DFT results

When Ir2ZrHfCa (I-4m2, no. 119) is calculated with LDA (remark: doubtful: it includes the strain energy of another functional's geometry), the energy of mixing from CaHf2Ir2 and CaZr2Ir2 in the I4/mmm structure is 1.969 meV/atom.